compound, space group, theory, result
AuRhF6, C2/m, r2SCAN+rVV10, in-plane electron effective mass 0.89 m_0; n-type DOS effective mass 4.3 m_0; effective density of states at the conduction band edge at 300 K 2.2e+20 cm^-3; energy difference between the first and second conduction bands 2.28 eV; mh 5.1 m_0; in-plane hole mass 3.6 m_0
PbIn2UCl8, #10, r2SCAN+rVV10, in-plane electron effective mass 12 m_0; n-type DOS effective mass 8.6 m_0; effective density of states at the conduction band edge at 300 K 6.3e+20 cm^-3; gap to the next-higher conduction band in the same spin channel 0.00 eV; energy of the opposite-spin conduction band minimum above the CBM 0.83 eV; mh 3.7 m_0
WO(P2O7), #62, r2SCAN+rVV10, in-plane electron effective mass 0.95 m_0; n-type DOS effective mass 5.0 m_0; effective density of states at the conduction band edge at 300 K 2.8e+20 cm^-3; energy difference between the first and second conduction bands 0.00 eV; mh 8.2 m_0; in-plane hole mass 7.9 m_0
C10H14N3NaO5S, P-1, r2SCAN+rVV10, in-plane electron effective mass 11 m_0; n-type DOS effective mass 6.6 m_0; effective density of states at the conduction band edge at 300 K 4.3e+20 cm^-3; energy difference between the first and second conduction bands 0.07 eV; mh 19 m_0; in-plane hole mass 14 m_0
UIrS4, #10, r2SCAN+rVV10, in-plane electron effective mass 7.5 m_0; n-type DOS effective mass 14 m_0; effective density of states at the conduction band edge at 300 K 1.3e+21 cm^-3; gap to the next-higher conduction band in the same spin channel 0.06 eV; mh 24 m_0; in-plane hole mass 17 m_0
YInBr4, #12, r2SCAN+rVV10, in-plane electron effective mass 0.85 m_0; n-type DOS effective mass 2.3 m_0; effective density of states at the conduction band edge at 300 K 8.6e+19 cm^-3; energy difference between the first and second conduction bands 1.02 eV; mh 1.1 m_0; in-plane hole mass 0.71 m_0